Compound; Space group; Case; Method; Result
Co2C; Pnnm; (001) surface, 4.2 Å film; DFT (LDA); computed band gap Eg 0.00 eV
intermetallic PdHgSn; F-43m, #216; -; DFT-r2SCAN; volume 22.2 A^3/atom
MgScB4 (magnesium scandium boride); Pmmm, #47; -; DFT-r2SCAN; electronic DOS in a window of about ±0.4 eV centered on the Fermi energy 0.183 states/eV per atom
MnAu; P4/mmm; -; DFT-r2SCAN; "crystallographic density Dx 12.72 g cm⁻³; formation energy ΔEcp relative to the most competing phases -12 meV per atom; cohesive energy of the solid 3.67 eV/atom; electronic DOS g(EF) 0.34 per eV per atom"
BaHg2Bi2; P4/nmm; -; DFT-r2SCAN; "crystallographic density Dx 9.47 g cm⁻³; formation energy ΔEcp relative to the most competing phases 80 meV per atom; cohesive energy of the solid 1.91 eV/atom; electronic DOS g(EF) 0.43 per eV per atom"
zinc-blende gallium antimonide; -; +2.4% biaxial strain parallel to (001), zero out-of-plane strain; DFT-PBEsol; "energy difference ΔE with respect to the unstrained lattice 10.58 meV per atom; average in-plane stress (tensile positive) 2.515 GPa"
Sr3Rh4Pd2Zn6; I4/mmm; -; r²SCAN+rVV10; net spin moment 0.00 μ_B/atom
w-BN; P63mc; -0.8% biaxial strain in the (11-20) plane; PBE+D2; electron band mass 0.41 m_e
ordered Ge0.25Si0.75; P3m1, #156; -; DFT-HSE06; computed band gap Eg 0.98 eV
ordered InTe0.5Se0.5; R3m, #160; freestanding sheet, number of layers: 2; MACE-MPA-0+D3(BJ) (machine-learned potential); cleavage energy 0.23 J m-2
NaCu2VSe4 (sodium copper vanadium selenide); Ama2, #40; -; DFT-HSE06; computed minimum direct band gap 1.53 eV
KGe5As5P2; Pmc2_1, #26; -; r²SCAN+rVV10; net spin moment 0.00 μ_B/atom